Computed values

DFT-HSE06 predicts that B_{Be}–H_{i} in wurtzite BeO has a transition level above valence band (+2/0) of 4.51 eV, a transition level below conduction band (+2/0) of 5.07 eV, a transition level above valence band (0/-2) of 7.59 eV and a transition level below conduction band (0/-2) of 1.98 eV.

DFT-r2SCAN predicts that (N2H6)(AsF3)F2 [Pnn2] has a density of 2.51 g/cm³, an energy above competing phases of 93 meV/atom and a cohesive energy of 3.47 eV/atom.

DFT-HSE06 gives Ca_{Hf}–N_{O} in baddeleyite-type HfO2 (remark: the host may rearrange around Ca_Hf–N_O(+5); Ca_Hf–N_O(+5) may not be converged; shallow levels aren't counted) a highest stable charge of 5 e.

DFT-r2SCAN gives TeO2 [C2] (at 300 K) a lattice thermal conductivity (a) of 1.4 W/(m K), a lattice thermal conductivity (b) of 0.99 W/(m K) and a lattice thermal conductivity (c) of 1.8 W/(m K). When TeO2 (paratellurite, P41212) is measured, the thermal conductivity is 3 W/(m K) (in the basal plane) and the thermal conductivity is 3 W/(m K) (single crystal).

r2SCAN+rVV10 gives BiAsTe3 [P21/m] a calculated band gap of 0.66 eV.

r2SCAN+rVV10 with HSE06 band edges predicts that S_{F} in C32H22F10N2O6 [P-1] (site 2i at 0.26 0.74 0.56, in equilibrium with the phases into which the crystal would decompose) has a formation energy with Fermi level in mid gap of 0.39 eV.

DFT-r2SCAN predicts that PaNa3F8 [I4/mmm] has a mean Bader charge (Na) of 0.92 e, a mean Bader charge (Pa) of 3.28 e and a mean Bader charge (F) of -0.75 e.

r2SCAN+SOC predicts that Ba6Te3Se2S [C2/m] has a valence spin splitting of 0.00 meV, a valence spin splitting coefficient α of 0.00 eV Å, a conduction spin splitting of 0.00 meV and a conduction spin splitting coefficient α of 0.00 eV Å.

DFT-r2SCAN predicts that Rb2KRhF6 [I4/m] has an energy of formation of -2.63 eV per atom.

DFT-r2SCAN predicts that FeMn2 [C2/c] has a net moment of 0.00 μB per atom.

DFT-r2SCAN gives Al9IrBa [P63/mmc] an elastic constant (C11) of 102 GPa, an elastic constant (C12) of 53.9 GPa, an elastic constant (C13) of 61.8 GPa, an elastic constant (C33) of 186 GPa and an elastic constant (C44) of 59.7 GPa.

r2SCAN+rVV10 gives BiY2S [R-3m] a permittivity at 633 nm (ε1) of 4.7 and a permittivity at 633 nm (ε2) of 8.2.

DFT-r2SCAN predicts that a SnMnTeO6(10-11) slab [P321] has a surface energy of 1.08 J/m².

PBEsol+U predicts that Ti7HfN8O4 [Imm2] has a calculated smallest direct gap of 1.250 eV.

r2SCAN+rVV10 gives the zirconia(101) (tetragonal zirconia type)/iridium(001) interface a spacing of 1.56 Å.

r2SCAN with HSE06 band edges gives Cu_{Zn} in nowackiite (Zn3Cu6As4S12) (remark: further charges may be stable) a transition level above valence band (0/-1) of 0.07 eV and a transition level below conduction band (0/-1) of 1.57 eV.